InC4O2F2 [No. 2]
functional: DFT (PBEsol)
ρ: 3.258 g/cc
mean distance to the closest neighbouring atom: 1.459 angstrom
length of lattice vector a: 3.457 angstrom
cell length b: 7.109 angstrom
lattice parameter c: 10.24 angstrom
mean bond length between the In site and its 10 nearest neighbours: 2.991 angstrom